When Zn₂Pt₂HfO₈ (space group Pnnm) is calculated with DFT-r2SCAN, the unit cell volume is 297.4 Å³, the number of formula units Z is 2 and the volume per atom is 11.44 Å³. When Ga₄NP₂Bi (space group Pmm2) is calculated with N12, the unit cell volume (8 atoms) is 160.0 Å³ and the volume per atom is 20.00 Å³. We ran DFT-r2SCAN on V₉W₃Fe₄Sb₂ (space group Imm2) and found that its unit cell volume is 540.7 Å³ and its number of atoms in the cell is 36. When HfCuSiP (space group P4/nmm) is calculated with DFT-r2SCAN, the unit cell volume is 119.1 Å³, the number of formula units Z is 2 and the volume per atom is 14.89 Å³. We ran PET-OMat-S (machine-learned potential) on Nb2Mn3Rh (space group P63/mmc) and found that its unit cell volume is 164.8 Å³ and its number of formula units Z is 2. When La₃CuSiSe₇ (space group P6₃) is calculated with DFT-PBEsol, the unit cell volume is 589.4 Å³, the number of atoms in the cell is 24 and the volume per atom is 24.56 Å³. When Zn₂Ta₂NF₁₁ (space group C2/c) is calculated with DFT-HSE06, the unit cell volume (64 atoms) is 1007 Å³. When ordered In₀.₄Ga₀.₆P (space group R3m) is calculated with GFN1-xTB (tight binding), the unit cell volume (hexagonal axes, 30 atoms) is 711.2 Å³ and the volume per atom is 23.71 Å³. When AuAsO₄ (space group C2/c) is calculated with HSEsol, the unit cell volume (Z = 4) is 369.6 Å³ and the volume per atom is 15.40 Å³. When La₃Mn₂As₂F₇ (space group Imm2) is calculated with r2SCAN+U, the unit cell volume (28 atoms) is 521.6 Å³. We ran DFT-HSE06 on Ge3Sn6C (space group R3m) and found that its unit cell volume (hexagonal axes, 30 atoms) is 821.2 Å³. When AgPb (space group P4/mmm) is calculated with DFT-PBE, the unit cell volume is 48.98 Å³, the number of atoms in the cell is 2 and the volume per atom is 24.49 Å³.